Computed values

r²SCAN+D4 gives monoclinic C<sub>2</sub>N<sub>3</sub>Br<sub>3</sub> in P2<sub>1</sub>, #4 a unit cell volume (16 atoms) of 334.4 Å³. PET-MAD-S 1.6 (machine-learned potential) gives InGaAl6P6As2 in Cm a unit cell volume of 693.5 Å³ and a number of formula units Z of 2. hybrid DFT (HSE06) gives KInBr3 in R3 a unit cell volume (hexagonal axes, Z = 6) of 1128 Å³. rev-vdW-DF2 predicts that trigonal Cu<sub>2</sub>PbSnS<sub>5</sub> in P3m1, #156 has a unit cell volume of 175.2 Å³ and a number of atoms in the cell of 9. r²SCAN+D3(BJ) predicts that orthorhombic Cd<sub>2</sub>SnO<sub>4</sub> (dicadmium stannate) in Fddd, #70 has a unit cell volume (56 atoms) of 807.2 Å³. DFT (r2SCAN) gives tetragonal Au<sub>2</sub>AgIn<sub>2</sub>Sn in P-4m2, #115 a unit cell volume of 138.8 Å³ and a number of formula units Z of 1. SevenNet-l3i5 (machine-learned potential) predicts that TaW2Ti in C2/m has a unit cell volume of 133.5 Å³ and a number of atoms in the cell of 8. DFT-PBEsol predicts that orthorhombic BaY<sub>2</sub>FeO<sub>5</sub> in Immm, #71 has a unit cell volume of 241.5 Å³, a number of formula units Z of 2 and a volume per atom of 13.42 Å³. r²SCAN+U gives K4PaPu3O12 in Im-3m a unit cell volume (Z = 2) of 630.0 Å³. PET-MAD-S 1.6 (machine-learned potential) gives hexagonal Ta<sub>4</sub>Ti<sub>3</sub> in P6/mmm, #191 a unit cell volume (Z = 1) of 123.7 Å³. DFT (r2SCAN) predicts that tetragonal Ni<sub>2</sub>RhSb in I-4m2, #119 has a unit cell volume of 108.0 Å³ and a number of atoms in the cell of 8. MS0 gives cubic SnRuGe in F-43m, #216 a unit cell volume of 226.8 Å³ and a number of formula units Z of 4. DFT (r2SCAN) predicts that trigonal Cu<sub>3</sub>AuInSn in P3m1, #156 has a unit cell volume of 96.57 Å³, a number of formula units Z of 1 and a volume per atom of 16.10 Å³. DFT-PBEsol predicts that monoclinic ScTiAs<sub>2</sub> in C2/m, #12 has a unit cell volume of 587.5 Å³ and a number of atoms in the cell of 32. DFT-PBE predicts that orthorhombic KNaBe<sub>2</sub>N<sub>2</sub> in Aea2, #41 has a unit cell volume of 328.3 Å³, a number of atoms in the cell of 24 and a volume per atom of 13.68 Å³. DFT-PBEsol gives yellow-phase caesium tin iodide in Pnma, #62 a unit cell volume of 856.1 Å³ and a number of formula units Z of 4. DFT (r2SCAN) predicts that trigonal GaBP<sub>2</sub> in P3m1, #156 has a unit cell volume (4 atoms) of 63.98 Å³. DFT (r2SCAN) predicts that Hf2Mo3Si4 in P21/c has a unit cell volume of 276.9 Å³ and a number of atoms in the cell of 18. DFT (r2SCAN) predicts that monoclinic PbB<sub>2</sub>O<sub>4</sub> (lead metaborate) in P2/c, #13 has a unit cell volume of 675.9 Å³, a number of atoms in the cell of 56 and a volume per atom of 12.07 Å³. DFT-PBEsol gives monoclinic ZrTi<sub>2</sub>Pt<sub>2</sub>NiGe<sub>3</sub> in Cm, #8 a unit cell volume of 307.4 Å³ and a number of formula units Z of 2. DFT (r2SCAN) predicts that rock salt protactinium carbide has a unit cell volume (8 atoms) of 131.6 Å³. r²SCAN+rVV10 gives rhombohedral Rb<sub>4</sub>LaNd<sub>3</sub>Se<sub>8</sub> in R-3m, #166 a unit cell volume (hexagonal axes, Z = 3) of 1563 Å³. PET-OMAD-S+D3(BJ) (machine-learned potential) gives Al2SeS in P-6m2 a unit cell volume of 174.7 Å³ and a number of formula units Z of 2. r²SCAN+SOC gives rhombohedral CaIn<sub>2</sub>PbBr<sub>6</sub> in R3, #146 a unit cell volume (hexagonal axes) of 1107 Å³ and a number of formula units Z of 3. r²SCAN+rVV10 predicts that Tl2CdInTe5 in Imm2 has a unit cell volume (Z = 2) of 621.7 Å³ and a volume per atom of 34.54 Å³. DFT-PBE gives RbNi3S3 in Fmmm a unit cell volume of 1183 Å³ and a number of atoms in the cell of 56. MACE-MPA-0+D3(BJ) (machine-learned potential) gives trigonal TiZr<sub>2</sub>S<sub>3</sub>Se<sub>3</sub> in P3m1, #156 a unit cell volume of 200.6 Å³ and a number of formula units Z of 1. DFT (r2SCAN) gives CaMgIn in Pnma a unit cell volume (12 atoms) of 330.3 Å³. r²SCAN+D3(BJ) predicts that tetragonal Mg<sub>4</sub>GaPb in P4/mmm, #123 has a unit cell volume of 143.2 Å³ and a number of formula units Z of 1. DFT (LDA) predicts that monoclinic PdTe<sub>5</sub> in P2/m, #10 has a unit cell volume (6 atoms) of 163.0 Å³ and a volume per atom of 27.16 Å³. SevenNet-0 (machine-learned potential) gives hexagonal TiGe<sub>2</sub> (titanium digermanide) in P6<sub>2</sub>22, #180 a unit cell volume (Z = 3) of 145.1 Å³. DFT (r2SCAN) gives orthorhombic K<sub>2</sub>U<sub>2</sub>O<sub>7</sub> (potassium diuranate) in Imma, #74 a unit cell volume (44 atoms) of 746.2 Å³ and a volume per atom of 16.96 Å³.